Task: estimate the r²SCAN result for K$_{4}$BaNp$_{3}$O$_{12}$ (Im-3m).
Answer: V/N 16.8 A^3/atom

Task: estimate the r²SCAN result for ZnS (P3m1) (at 600 K).
Answer: phononic part of the thermal conductivity 11 W/(m·K), κ$_{lat}$ without phonon-isotope scattering 11 W/(m·K), phonon thermal conductivity for a grain size of 100 nm 5.6 W/(m·K), lattice thermal diffusivity 5.3 mm²/s, volumetric specific heat at constant volume 2.06 MJ/(m³ K) and anharmonic linewidth/frequency (heat-capacity-weighted, %) 4.1